compound, space group, case, functional, electron drift mobility in the PV cell [cm2/V·s], hole mobility (μh) of the cell's absorber [cm2/V·s]
triclinic InSe3, No. 1, -, AMSET (on r2SCAN's bands), 67.2, 5.7
rhombohedral CaPbTe2, No. 166, "light: 638, lifetime: 1, gap: HSE06, bands: semilocal", AMSET (on r2SCAN's bands), 100.8, 74.6